Task: estimate the N12 result for Y2Pt3Zn in R-3m.
Answer: volume of the unit cell (hexagonal axes) 326.2 Å³, number of formula units Z 3 and volume per atom 18.12 Å³

Q: What does PBEsol give for CeCoIn5 in P4/mmm?
A: The volume of the unit cell (7 atoms) is 154.1 Å³.

Task: estimate the r2SCAN+rVV10 result for C13H13NOS in Pc, #7.
Answer: volume of the unit cell (58 atoms) 542.3 Å³

Q: What does MACE-MPA-0 (a learned potential that was trained on PBE), at its own relaxed structure and not DFT's give for rock-salt YN?
A: The volume of the unit cell (8 atoms) is 118.7 Å³.

Task: estimate the r2SCAN+U result for Li2MnF4 in Fd-3m.
Answer: volume of the unit cell (Z = 8) 600.9 Å³

Task: estimate the PBE result for Zn5S2SeTe2 in C2221, #20.
Answer: volume of the unit cell 974.7 Å³ and number of formula units Z 4

Task: estimate the r2SCAN+rVV10 result for tetragonal CsSnBr3.
Answer: volume of the unit cell 380.3 Å³ and number of formula units Z 2

Q: What does HSE12s+SOC give for CaPtAuAl2 in Fmm2?
A: The volume of the unit cell (Z = 4) is 391.1 Å³.

Task: estimate the PET-OMat-S (machine-learned potential) result for Pb2CdSn2S5 in R-3m, #166.
Answer: volume of the unit cell (hexagonal axes) 748.1 Å³ and number of formula units Z 3

Q: What does PET-OMat-S (machine-learned potential) give for W2SO5 in P4mm?
A: The volume of the unit cell is 156.6 Å³ and the number of atoms in the cell is 8.

Q: What does r2SCAN+rVV10 give for WB31N32 in C2, #5?
A: The volume of the unit cell (256 atoms) is 2388 Å³.

Q: What does PET-MAD-S 1.6 (machine-learned potential) give for TiAu4 in I4/m, #87?
A: The volume of the unit cell (Z = 2) is 170.5 Å³.

Q: What does r2SCAN give for Ti11RhB24 in R-3m?
A: The volume of the unit cell (hexagonal axes, 108 atoms) is 922.3 Å³ and the volume per atom is 8.540 Å³.

Q: What does r2SCAN give for Cu8GaGe2 in Immm, #71?
A: The volume of the unit cell (Z = 2) is 283.2 Å³.

Task: estimate the r2SCAN+U result for Sr6Mn2Fe2O13 in P4/mmm, #123.
Answer: volume of the unit cell 296.9 Å³ and number of formula units Z 1

Q: What does PBEsol give for BaAg2Ga in R-3m, #166?
A: The volume of the unit cell (hexagonal axes) is 307.0 Å³ and the number of atoms in the cell is 12.

Q: What does r2SCAN+rVV10 give for Pb2PoTe in R-3m, #166?
A: The volume of the unit cell (hexagonal axes) is 422.3 Å³ and the number of atoms in the cell is 12.

Q: What does r2SCAN give for Ta3V2Ru in P4/mmm, #123?
A: The volume of the unit cell (6 atoms) is 93.60 Å³.

Task: estimate the r2SCAN result for SmNi2P2 in I4/mmm.
Answer: volume of the unit cell 143.7 Å³, number of formula units Z 2 and volume per atom 14.37 Å³

Task: estimate the PBEsol result for MgCdS2 in Pmc21, #26.
Answer: volume of the unit cell (8 atoms) 188.8 Å³ and volume per atom 23.59 Å³

Q: What does r2SCAN give for In2HfCl2Br4 in C2/m, #12?
A: The volume of the unit cell is 565.4 Å³, the number of atoms in the cell is 18 and the volume per atom is 31.41 Å³.

Q: What does r2SCAN give for CaWO4 in I41/amd, #141?
A: The volume of the unit cell is 364.1 Å³, the number of atoms in the cell is 24 and the volume per atom is 15.17 Å³.

Q: What does LDA give for NiCu7 in C2/m, #12?
A: The volume of the unit cell (16 atoms) is 171.2 Å³ and the volume per atom is 10.70 Å³.

Q: What does PET-MAD-S 1.6 (machine-learned potential) give for InHCl2 in R-3m?
A: The volume of the unit cell (hexagonal axes, Z = 3) is 381.0 Å³.

Task: estimate the PET-MAD-S 1.6 (machine-learned potential) result for CaSnTe2 in R-3m, #166.
Answer: volume of the unit cell (hexagonal axes, 12 atoms) 392.7 Å³

Task: estimate the PET-MAD-S 1.6 (machine-learned potential) result for BaScCuS3 in Cmcm, #63.
Answer: volume of the unit cell (24 atoms) 514.4 Å³

Q: What does PBEsol+D3 give for beta-GaS?
A: The volume of the unit cell (Z = 4) is 168.3 Å³.

Task: estimate the r2SCAN result for Mg2MnFe2H10 in P1, #1.
Answer: volume of the unit cell 319.1 Å³ and number of formula units Z 3

Q: What does r2SCAN give for Li4Ba3N in P63/m?
A: The volume of the unit cell (Z = 2) is 567.7 Å³.

Q: What does r2SCAN+D4 give for LiZr3Te6 in P-3m1, #164?
A: The volume of the unit cell (Z = 1) is 287.9 Å³.

Task: estimate the PBE result for kesterite-type Cu2ZnSnS4.
Answer: volume of the unit cell (16 atoms) 327.2 Å³

Task: estimate the revTPSS result for tetragonal BiOBr in P4/nmm (remark: it relaxed far from the starting structure).
Answer: volume of the unit cell 153.2 Å³ and number of atoms in the cell 6